Formula; Symmetry; Theory; Result
ordered Ta0.5Nb0.5Mo5; C2/m, monoclinic; r²SCAN; cell volume V (24 atoms) 383.1 Å³
CaPd2Cu; I4/mmm, tetragonal; r²SCAN; cell volume V (Z = 4) 264.0 Å³
PbZnSeTe; R3m, rhombohedral; MACE-MPA-0 (machine-learned potential); "cell volume V (hexagonal axes, 12 atoms) 368.5 Å³; volume per atom 30.71 Å³"
SnCdO2; P4mm, tetragonal; vdW-DF-cx; cell volume V (Z = 1) 67.33 Å³
ordered CdSe0.6Te0.4; R3m, rhombohedral; Stillinger-Weber (force field); "cell volume V (hexagonal axes) 903.0 Å³; number of atoms in the cell 30"
ordered Ga0.5Al0.5N; C2/m, monoclinic; PET-OMAD-S+D3(BJ) (machine-learned potential); "cell volume V (16 atoms) 183.3 Å³; volume per atom 11.45 Å³"
MoAl5; P6322, hexagonal; PBE; cell volume V (12 atoms) 185.7 Å³
iron germanium sulfide; P-42m, tetragonal; r2SCAN+rVV10; "cell volume V 140.3 Å³; number of formula units Z 1; volume per atom 20.04 Å³"
NiMnTe; F-43m; r²SCAN; cell volume V (Z = 4) 214.9 Å³
Cs3Zr2Cl9; R-3m, rhombohedral; r2SCAN+rVV10; "cell volume V (hexagonal axes) 2502 Å³; number of atoms in the cell 84"
La2Br5Cl; Pm, monoclinic; PBEsol; "cell volume V 235.9 Å³; number of formula units Z 1"
SnSi4; R-3m; PET-OMAD-S (machine-learned potential); cell volume V (hexagonal axes, 30 atoms) 677.7 Å³